First-principles data

1. BaFe₄LaO₇ (No. 82): r2SCAN ΔHf -2.13 eV/atom
2. As₂Ca₃ (No. 164): r2SCAN+rVV10 ΔHf -1.36 eV/atom
3. Co₂Gd₄Mg₃ (No. 10): r2SCAN ΔHf -0.09 eV/atom
4. Sc12Co6Te (Im-3): r2SCAN ΔHf -0.28 eV/atom
5. HfSe₃Ti (No. 60): r2SCAN+rVV10 ΔHf -1.44 eV/atom
6. mullite-type AlBO₄Pb: vdW-DF-cx ΔHf -2.42 eV/atom
7. GaPt₂SnSr (No. 11): r2SCAN ΔHf -0.88 eV/atom
8. CdMgTe₆Zn₄ (No. 156): r2SCAN+D3(BJ) ΔHf -0.59 eV/atom
9. GeBi4STe6 (P-3m1): rVV10 ΔHf -0.25 eV/atom
10. In₂Ru₈Sc₅Ti (No. 10): PBEsol ΔHf -0.42 eV/atom
11. F₆HfLi₂ (No. 149): LDA (remark: doubtful: it includes the strain energy of another functional's geometry) ΔHf -3.58 eV/atom
12. Ti2CSi (Pmc21): r2SCAN+D3(BJ) ΔHf -0.60 eV/atom
13. Mg₅Ni₂Y₄ (No. 10): r2SCAN ΔHf -0.17 eV/atom
14. F₅PdRb (No. 74): r2SCAN ΔHf -1.96 eV/atom
15. Ca₇Cr₄O₂₄P₂ (No. 1): r2SCAN+U ΔHf -2.66 eV/atom
16. Ba₄Na₂O₁₁W₂ (No. 38): r2SCAN ΔHf -2.77 eV/atom